Calculated properties

crystal  symmetry  case  functional  result
Y2CH2  P-3m1, trigonal  (11-20)-oriented surface, film thickness 3.6 Å  revPBE  surface IP 2.42 eV
CsGaS2-mC16  C2/c  (001) surface, 5.5 Å film  PBE+D3  surface IP 4.77 eV
scotlandite (lead sulphite)  -  (010)-oriented surface, film thickness 5.3 Å  r2SCAN+rVV10  surface IP 6.40 eV
CdZnCl4  -  two-dimensional structure, at the lattice parameters of MgZnCl4  DFT (PBE)  IP 7.85 eV